Calculated properties

1. CsPO2NH (R-3, no. 148): DFT (r2SCAN) net magnetic moment 0.00 μB/formula unit
2. TiNbO4 (I-4m2, no. 119): DFT (r2SCAN) net magnetic moment 0.77 μB/formula unit
3. CrRh2In (I4/mmm): DFT (LDA) net magnetic moment 0.00 μB/formula unit
4. MnPdAl2 (P4/mmm, no. 123): DFT (r2SCAN) net magnetic moment 2.63 μB/formula unit
5. RbNbO3 (P4mm): DFT (r2SCAN) net magnetic moment 0.00 μB/formula unit
6. Ca2IrInO6 (C2/m, no. 12): OFR2 (remark: another spin order may be lower) net magnetic moment 1.97 μB/formula unit
7. La12NiBi6Se5 (C2/m): DFT (r2SCAN) (remark: the magnetic order is undecided) net magnetic moment 0.00 μB/formula unit
8. full-Heusler Ni2MnSn: DFT (LDA) net magnetic moment 3.78 μB/formula unit